According to rVV10, an ultrathin sheet of monoclinic ordered HfS₁.₅Se₀.₅ [No. 6] (number of layers: 3) has a surface IP of 6.13 eV.

According to r2SCAN+rVV10, the tetragonal ZnGeP₂ (101)/zinc-blende BeTe (110) interface has a work of separation (WoS) of 0.67 J/m^2, a shortest nearest-neighbour distance across the interface of 2.09 Å and an interfacial dipole of 0.12 eV.

According to r2SCAN meta-GGA, tetragonal La₈Sc₃Al₄HfO₂₄ [No. 83] has a net magnetization of 0.00 μB per atom.

At the r2SCAN+rVV10 level, melt-quenched amorphous C:H (42 at.% H, 2.461 g/cm3) (remark: a learned potential made the glass; the glass is under strong stress; this method failed its lab check; its conductivities tend to be low) shows a thermal conductivity (Allen-Feldman, 300 K) of 1.56 W m-1 K-1 and a thermal diffusivity κ/(ρc) at 300 K of 0.777 mm²/s.

According to r2SCAN+rVV10, La6AsP2S3 [C2/m] has a La 5d electron count per atom (filled states) of 2.0, a La 4f electron count per atom (filled states) of 0.2, a centre of gravity of the occupied La 4f states with respect to the Fermi energy of -2.44 eV, an As 4s electron count per atom (filled states) of 1.4, a centre of gravity of the occupied As 4s states with respect to the Fermi energy of -10.48 eV and an As 4p electron count per atom (filled states) of 3.7.

According to r2SCAN meta-GGA, tetragonal MgHfWO₆ [No. 102] has a high-frequency relative permittivity of 4.74, an ionic part of the relative permittivity of 23.4, a refractive index of 2.18, a birefringence of 0.077, a sub-bandgap reflectance of 0.137 and an optical polarizability of 13.7 Å³ per formula unit.

At the HSE06 hybrid DFT level, tetragonal ordered Al₂CSe₀.₅S₀.₅ [No. 82] shows a theoretical band gap of 2.28 eV.

At the r2SCAN meta-GGA level, triclinic K₈Cr₄UO₁₈(NO₃)₂ [No. 2] shows a single-crystal elastic constant C11 of 40.1 GPa, a single-crystal elastic constant C12 of 15.3 GPa, a single-crystal elastic constant C13 of 10.8 GPa, a single-crystal elastic constant C22 of 54.9 GPa, a single-crystal elastic constant C23 of 25.3 GPa and a single-crystal elastic constant C33 of 57.1 GPa.